Calculated properties

* NiHfBr6 (P-31c, No. 163): r2SCAN+rVV10 cell volume V (16 atoms) 451.0 Å³, volume per atom 28.19 Å³
* TiNbV (P4/nmm, No. 129): DFT-PBEsol unit cell volume (6 atoms) 94.04 Å³, volume per atom 15.67 Å³
* Ti2TaC2N (P63/mmc, No. 194): DFT-r2SCAN volume of the unit cell 246.2 Å³, number of formula units Z 4
* Mn4Co3Ni (I4/mmm, No. 139): DFT-r2SCAN conventional cell volume (16 atoms) 187.4 Å³
* W2S5 (P3, No. 143): r2SCAN+rVV10 unit cell volume (Z = 6) 797.6 Å³, volume per atom 18.99 Å³
* BaMgPBr (P3m1, No. 156): r2SCAN+rVV10 unit cell volume (Z = 1) 123.1 Å³
* SiGe4C (P3m1, No. 156): PET-MAD-S 1.6 (machine-learned potential) unit cell volume 112.0 Å³, number of formula units Z 1
* Ta6PtAl (Pm-3): PET-OMAD-S (machine-learned potential) conventional cell volume (8 atoms) 135.3 Å³
* Zr2AlSi2 (C2/c): PET-OMat-S (machine-learned potential) volume of the unit cell (20 atoms) 343.8 Å³
* Ni3Cu2Al (C2/m, No. 12): DFT-PBEsol unit-cell volume (12 atoms) 132.5 Å³
* Pt5SnP (P4/mmm): DFT (LDA) unit-cell volume 108.3 Å³, number of atoms in the cell 7
* Na2Cu2MoO6 (C2, No. 5): PET-OMat-S (machine-learned potential) unit cell volume 279.0 Å³, number of atoms in the cell 22
* Y2CoPdO6 (P21/c, No. 14): r2SCAN+U unit cell volume (Z = 2) 228.4 Å³
* WMoSe4 (Pmma, No. 51): MACE-MPA-0+D3(BJ) (machine-learned potential) cell volume V 247.2 Å³, number of atoms in the cell 12
* SrCd (Pm-3m, No. 221): DFT-PBEsol cell volume (2 atoms) 62.80 Å³
* sodium tungstate (Na2WO4) (Fd-3m, No. 227): DFT-PBEsol volume of the unit cell (Z = 8) 759.9 Å³